First-principles data

Within PBEsol+DMFT, Ir$_{3}$Pd$_{3}$Ge$_{2}$Si (No. 174) is found to have a Sommerfeld coefficient γ of 12.024 mJ/(mol K²). Ti$_{4}$Co$_{16}$CuNi$_{3}$ (No. 215) was studied in PBEsol+DMFT, where its Sommerfeld coefficient γ equals 280.8 mJ/(mol K²).